Computed values

rVV10 run on WNbS2Te2 [P3m1, No. 156] finished: unit cell volume = 139.7 Å³, number of atoms in the cell = 6
r2SCAN+rVV10 run on indium oxide hydroxide [Pmn21, No. 31] finished: conventional cell volume (Z = 2) = 79.44 Å³
PBE run on CaZn5 [P6/mmm, No. 191] finished: cell volume (Z = 1) = 100.6 Å³, volume per atom = 16.76 Å³
r2SCAN run on CoBe2Si [Fm-3m] finished: volume of the unit cell (Z = 4) = 145.1 Å³, volume per atom = 9.070 Å³
r2SCAN+D3(BJ) run on TaNb2Mo2Si10 [Fmmm, No. 69] finished: unit cell volume (60 atoms) = 832.5 Å³, volume per atom = 13.88 Å³
PET-OMat-S (machine-learned potential) run on YTiMoIr2 [I-4m2, No. 119] finished: volume of the unit cell (10 atoms) = 194.6 Å³
r2SCAN run on elemental iron [I4/mmm, No. 139] finished: volume of the conventional unit cell (2 atoms) = 22.79 Å³
r2SCANh run on Zr3TiMo8O32 [C2, No. 5] finished: volume of the conventional unit cell = 1118 Å³, number of atoms in the cell = 88
PBE run on Au4PbSiP4 [Amm2] finished: cell volume = 420.2 Å³, number of atoms in the cell = 20
AM05 run on NbPdS2 [P-6m2, No. 187] finished: unit cell volume (4 atoms) = 69.11 Å³, volume per atom = 17.28 Å³
PET-OMat-S (machine-learned potential) run on Pb5C4Ge [I-4m2, No. 119] finished: unit cell volume = 434.5 Å³, number of atoms in the cell = 20
Stillinger-Weber (force field) run on Zn3SSe2 [Cc, No. 9] finished: unit cell volume (24 atoms) = 524.9 Å³
PBEsol run on Ba6AlSbAs [P-6, No. 174] finished: cell volume (9 atoms) = 347.7 Å³
r2SCAN run on Mg2HfZrPt4 [P4/mmm, No. 123] finished: cell volume = 137.1 Å³, number of formula units Z = 1, volume per atom = 17.14 Å³
r2SCAN+U run on LiCr2SbO6 [R3] finished: cell volume (hexagonal axes, Z = 3) = 308.4 Å³
r2SCAN+U run on Na2V3O7 [P-31c, No. 163] finished: volume of the unit cell = 973.4 Å³, number of formula units Z = 6